Computed values

| Crystal | Space group | Method | Remark | Result |
|---|---|---|---|---|
| Ca$_{6}$(BrO)$_{2}$(O$_{2}$)$_{5}$ | P$\bar{1}$, no. 2 | r2SCAN+rVV10 | - | net moment 0.00 μB/formula unit |
| Fe$_{2}$NiRh | Pm$\bar{3}$m, no. 221 | r²SCAN | - | net magnetic moment per f.u. 8.18 μB |
| Li$_{2}$CoSi$_{2}$O$_{6}$ | C2/c, no. 15 | PBE+U | another spin order may be lower | magnetic moment 3.00 μB/formula unit |
| Mn2F3 | P-31m | r2SCAN+U | - | total spin moment 0.00 μB per formula unit |
| Sr$_{8}$YV$_{3}$O$_{16}$ | I4/m, no. 87 | r2SCAN+U | - | magnetic moment 0.00 μB per formula unit |
| Ti3Pt3ZnSb2 | Cc | r²SCAN | - | total magnetic moment 0.00 μB per formula unit |
| Y$_{3}$ScO$_{4}$Br$_{4}$ | Amm2, no. 38 | vdW-DF3-opt2 | - | total spin moment 0.00 μB per formula unit |
| Ni$_{5}$Au | P4/mmm, no. 123 | r2SCAN+SOC | another spin order may be lower | total magnetic moment 3.50 μB/formula unit |
| HfTaB$_{2}$ | Pmmn, no. 59 | r²SCAN | - | magnetic moment per formula unit 0.00 μB |
| VNiGa | P$\bar{6}$2m, no. 189 | r²SCAN | - | magnetic moment 0.00 μB/formula unit |
| MnFeCl$_{4}$ | R$\bar{3}$m, no. 166 | r2SCAN+U+rVV10 | the magnetic order is undecided | net magnetic moment per f.u. 1.00 μB |
| Th$_{2}$PtGe$_{2}$ | P6$_{3}$/mmc, no. 194 | r²SCAN | - | total magnetic moment 0.00 μB/formula unit |
| GdMg$_{3}$ | Pm$\bar{3}$m, no. 221 | r²SCAN | - | total magnetic moment 0.00 μB/formula unit |
| K$_{2}$CaSnF$_{6}$ | Pc, no. 7 | r2SCAN+rVV10 | - | net magnetic moment 0.00 μB per formula unit |
| gallium bismuthide | Pnnm, no. 58 | r2SCAN+rVV10 | - | net magnetic moment 0.00 μB/formula unit |
| TlAgPbAs2S5 | P-1 | r²SCAN | - | magnetic moment per formula unit 0.00 μB |
| BeTiN2 | Pna21 | r²SCAN | - | total magnetic moment 0.00 μB per formula unit |
| Cs3Ir2Ge2 | I4/mmm | r2SCAN+rVV10 | - | magnetic moment per formula unit 0.09 μB |
| La2Mn12GaGe11 | Cm | r²SCAN | - | magnetic moment per formula unit 0.00 μB |
| Rb$_{3}$AuSn$_{4}$ | Pmmn, no. 59 | r²SCAN | - | magnetic moment per formula unit 0.00 μB |
| La$_{4}$Cu | I4/m, no. 87 | GGA-PBEsol | - | total spin moment 0.00 μB/formula unit |
| UAu$_{2}$Zn$_{2}$ | I4/mmm, no. 139 | GGA-PBE | - | magnetic moment 0.00 μB per formula unit |
| VBAsO | P4/nmm, no. 129 | TM | other calculations of this phase find no net moment | total magnetic moment 2.64 μB per formula unit |
| NiF4 | Cmce | r²SCAN | the magnetic order is undecided | total magnetic moment per formula unit 0.00 μB |
| GeSi4C5 | P21 | r2SCAN+rVV10 | - | magnetic moment 0.00 μB per formula unit |
| Ru$_{2}$TaSi | I4/mmm, no. 139 | GGA-PBE | - | total magnetic moment per formula unit 0.00 μB |
| aluminum phosphide | Pbca, no. 61 | r²SCAN | - | net moment per formula unit 0.00 μB |
| Fe$_{2}$Ge | Pbcm, no. 57 | r²SCAN | - | total magnetic moment 4.99 μB/formula unit |
| AlSbSiO$_{6}$ | P2$_{1}$2$_{1}$2$_{1}$, no. 19 | r2SCAN+rVV10 | - | total magnetic moment 0.00 μB per formula unit |
| Ca8Pt7SnF48 | R-3 | r2SCAN0 | - | magnetic moment 0.00 μB per formula unit |
| La$_{7}$PBr$_{12}$ | R$\bar{3}$, no. 148 | r2SCAN+rVV10 | - | magnetic moment per formula unit 0.00 μB |
| TiO(SO4) | P212121 | r2SCAN+rVV10 | - | total spin moment per formula unit 0.00 μB |